{"compound": "monoclinic CmPO4", "space_group": "#14", "method": "r2SCAN shifted to the HSE06 gap", "static index of refraction (electronic only)": 1.79, "electronic part of the relative permittivity (εel)": 3.21, "n at 589 nm": 1.81, "birefringence Δn at long wavelengths": 0.039, "refractive-index anisotropy at 589 nm": 0.040, "Vd": 78}
{"compound": "orthorhombic BiGa4As3", "space_group": "#38", "method": "r2SCAN+rVV10", "D(EF) with spin-orbit interaction [per eV per atom]": 0.012}
{"compound": "tetragonal SnYOSe2", "space_group": "#129", "method": "r2SCAN+rVV10", "layer strain upon isolation from the bulk [%]": -0.2, "bulk interlayer spacing [Å]": 14.91, "shortest interlayer contact [Å]": 3.76}
{"compound": "pyrite-type CdS2", "system": "H in an interstitial position", "method": "r2SCAN with HSE06 band edges", "transition level ε(+/−) measured from the VBM [eV]": 0.52, "transition level ε(+/−) measured down from the CBM [eV]": 1.67}